Calculated properties

Crystal & Symmetry & System & Functional & Remark & Result \\
\hline
tetragonal NbNi$_{9}$Sn$_{2}$ & No. 123 & N at an interstitial site (N$_{i}$) & r2SCAN & - & binding energy of a single interstitial N atom -0.62 eV; volume occupied by a single inserted N atom 9.6 Å3; M$_{tot}$(host cell + one N atom) − M$_{tot}$(host cell) 0.00 μB \\
Ba3Sc2O5Br2 & I4/mmm & - & r2SCAN+rVV10 & - & bulk-to-shear modulus ratio 1.62; longitudinal acoustic velocity 4.75 km/s; S-wave velocity V$_{S}$ 2.76 km/s; mean sound velocity v$_{m}$ 3.06 km/s; Θ$_{D}$ 343 K; κ$_{ph}$,min 0.81 W/(m K) \\
Ti5Si3 & P63/mcm & at 600 K & r2SCAN & - & cubic anharmonic force as a percentage of the harmonic force at classical thermal displacements 18; Γ$_{4ph}$ as a percentage of Γ$_{total}$ for heat-carrying phonons 8; coherences' conductivity κ$_{C}$ as a percentage of total lattice thermal conductivity 6 \\
cubic BaGaMgSr & No. 216 & - & r2SCAN & - & Ba-5d N(E$_{F}$) per eV per Ba atom 0.81; Sr-4d N(E$_{F}$) per eV per Sr atom 0.68; Ga-4s N(E$_{F}$) per eV per Ga atom 0.038; Ga-4p N(E$_{F}$) per eV per Ga atom 1.82 \\
CuAgIn & Pnma & - & r2SCAN & - & Cu-site V$_{zz}$ -1.91 ×10²¹ V/m²; Cu quadrupolar asymmetry parameter η$_{Q}$ 0.19; Cu quadrupolar coupling magnitude 10.2 MHz; maximum copper nuclear quadrupole resonance (NQR) frequency 5.12 MHz; Ag-site V$_{zz}$ 3.89 ×10²¹ V/m²; Ag quadrupolar asymmetry parameter η$_{Q}$ 0.67 \\
tetragonal NiZn$_{3}$ & No. 139 & - & r2SCAN & - & real permittivity ε′ at 633 nm 0.46; dielectric loss factor ε″ at 633 nm wavelength 16 \\
trigonal MoTe$_{6}$W$_{2}$ & No. 156 & - & r2SCAN+rVV10 & - & average Bader volume per W atom 16.8 Å3; average Bader volume per Mo atom 16.1 Å3; average Bader volume per Te atom 31.6 Å3 \\
BeAl2Ge2O8 & I41/acd & - & r2SCAN & - & shear modulus μ 120 GPa; Young's modulus E 301 GPa \\
R-3c LaAlO3(01-12) on Pa-3 FeS2(100) & - & - & r2SCAN+rVV10 & - & shortest nearest-neighbor distance across the interface 2.11 angstrom \\
cubic AgNi$_{3}$ & No. 221 & keeping the Ni$_{3}$In lattice & SevenNet-0 (machine-learned potential) & - & lowest zone-centre optic mode frequency (negative when imaginary) 86.66 cm⁻¹ \\
cubic Cs$_{2}$I$_{6}$LiYb & No. 225 & - & r2SCAN+rVV10 & - & absolute local spin moment on Yb including SOC 0.56 μB; total spin magnetic moment with spin-orbit coupling 0.74 μB per formula unit \\
tetragonal Ga$_{3}$Ti$_{2}$ & No. 83 & - & r2SCAN & - & mean interband ε″ (800–2500 nm) 31 \\
monoclinic Ca$_{3}$Sb$_{4}$Y$_{2}$ & No. 14 & - & r2SCAN & - & average volume per atom 30.1 A^3/atom \\
ScHf4P5 & R-3m & - & r2SCAN & - & average Bader volume per Sc atom 10.5 Å3; average Bader volume per Hf atom 13.2 Å3; average Bader volume per P atom 23.3 Å3 \\
BaMgIn3 & I4mm & - & r2SCAN & - & real permittivity ε′ at 633 nm -3.6; dielectric loss factor ε″ at 633 nm wavelength 23 \\
monoclinic CuGaLaO$_{5}$Sr & No. 8 & evaluated at temperature T = 300 K & r2SCAN & - & lattice thermal conductivity κ$_{L}$ in the a direction 2.6 W/(m K); lattice thermal conductivity along the b axis 2.0 W/(m K); lattice thermal conductivity κ$_{l}$ in the c direction 2.9 W/(m K) \\
Ti3NbC2As2 & P3m1 & - & r2SCAN & - & shortest Ti–C distance 2.17 angstrom; shortest Nb–C distance 2.23 angstrom; shortest Ti–As distance 2.60 angstrom \\
monoclinic IrO$_{6}$RhSr$_{2}$ & No. 12 & - & r2SCAN & - & absolute local spin moment on Rh including SOC 0.35 μB; absolute local spin moment on Ir including SOC 0.53 μB; total spin magnetic moment with spin-orbit coupling 1.92 μB per formula unit \\
triclinic Al$_{3}$Ba$_{4}$F$_{4}$O$_{20}$P$_{4}$Ti & No. 2 & - & r2SCAN & - & average volume per atom 12.5 A^3/atom \\
monoclinic I$_{5}$Rb$_{3}$Tl$_{2}$ & No. 12 & Ba substituting for Rb (Ba$_{Rb}$), Wyckoff position 4i (0.2, 0, 0.8), at the chemical potential limit that most favours the defect & r2SCAN+rVV10 with HSE06 band edges & further charges may be stable & formation energy E$_{f}$ of the defect with charge +1 for a Fermi level at the top of the valence band -1.71 eV; formation energy E$_{f}$ of the defect with charge 0 for a Fermi level at the top of the valence band 1.43 eV \\
monoclinic CrO$_{6}$Ta$_{2}$ & No. 14 & - & r2SCAN+U shifted to the HSE06 gap & - & refractive index in the long-wavelength limit 2.60; ε$_{∞}$ 6.76; n(589 nm) 1.48; long-wavelength birefringence 0.223; birefringence (λ = 589 nm) 1.669; threshold energy for direct absorption of 1 per micrometer 1.59 eV \\
tetragonal AsBiMg$_{2}$Na$_{2}$ & No. 99 & - & PBEsol & - & Voigt–Reuss–Hill shear modulus 17.33 GPa; isotropic Young's modulus in the Voigt–Reuss–Hill (VRH) scheme 43.56 GPa; second-order elastic constant C$_{11}$ 67.56 GPa; second-order elastic constant C$_{12}$ 6.72 GPa; second-order elastic constant C$_{13}$ 16.36 GPa \\
LaNdCu2O2S2 & P4mm & - & r2SCAN & - & electron effective mass in the ab plane 0.44 mₑ; electron mass parallel to the c-axis 2.7 mₑ \\
orthorhombic O$_{6}$Sr$_{3}$V & No. 36 & - & r2SCAN & - & shear modulus μ 28.3 GPa; Young's modulus E 73.9 GPa; negative ratio of transverse to axial strain 0.31; crystal density 4.08 g/cm³; K 62.0 GPa; Ranganathan–Ostoja-Starzewski anisotropy index 0.46 \\